{"compound": "tetragonal MnPd5Sb", "space_group": "P4/mmm", "method": "r²SCAN", "conventional cell volume [Å³]": 116.6, "number of formula units Z": 1}
{"compound": "cristobalite-type BPO4", "space_group": "I-4", "method": "optB88-vdW", "conventional cell volume (12 atoms) [Å³]": 124.5}
{"compound": "orthorhombic TiRu3Al2", "space_group": "Cmmm", "method": "r²SCAN", "conventional cell volume [Å³]": 163.7, "number of formula units Z": 2}
{"compound": "15R-silicon carbide", "space_group": "R3m", "method": "PBEsol", "conventional cell volume (hexagonal axes, Z = 15) [Å³]": 310.0}
{"compound": "monoclinic Zn6Se5O", "space_group": "Pm", "method": "HSE06", "conventional cell volume (Z = 1) [Å³]": 252.2}
{"compound": "rhombohedral gallium oxide (Ga2O3)", "space_group": "R3m", "method": "PBEsol", "conventional cell volume (hexagonal axes, 15 atoms) [Å³]": 153.9}
{"compound": "PtS", "space_group": "P42/mmc", "method": "GFN1-xTB (tight binding)", "remark": "doubtful: it relaxed to a cell whose proportions differ from the given one's by over 8%", "conventional cell volume [Å³]": 74.54, "number of formula units Z": 2}
{"compound": "tetragonal Na3In", "space_group": "I4/mmm", "method": "PET-OMat-S (machine-learned potential)", "conventional cell volume (8 atoms) [Å³]": 243.5}
{"compound": "Ge3Sb2Se2STe3", "space_group": "Cm", "method": "PBEsol", "conventional cell volume [Å³]": 584.3, "number of atoms in the cell": 22}
{"compound": "orthorhombic Pb2CdS3", "space_group": "Immm", "method": "optB88-vdW", "conventional cell volume [Å³]": 297.8, "number of formula units Z": 2}
{"compound": "YZrNi2", "space_group": "P21/m", "method": "r²SCAN", "conventional cell volume (8 atoms) [Å³]": 145.6, "volume per atom [Å³]": 18.20}
{"compound": "orthorhombic ScRuCuIn", "space_group": "Pmmm", "method": "r²SCAN", "conventional cell volume [Å³]": 65.12, "number of atoms in the cell": 4}
{"compound": "triclinic ordered YSc3Al0.5In0.5N5", "space_group": "P1", "method": "LDA", "conventional cell volume (20 atoms) [Å³]": 229.2, "volume per atom [Å³]": 11.46}
{"compound": "tetragonal YLa2O4Cl", "space_group": "P4/mmm", "method": "PBEsol", "conventional cell volume [Å³]": 141.6, "number of atoms in the cell": 8}
{"compound": "rhombohedral CsBrI2", "space_group": "R-3m", "method": "PET-MAD-S 1.6 (machine-learned potential)", "conventional cell volume (hexagonal axes, Z = 3) [Å³]": 555.0, "volume per atom [Å³]": 46.25}
{"compound": "cubic TiRuTe", "space_group": "F-43m", "method": "rSCAN", "conventional cell volume (12 atoms) [Å³]": 227.3}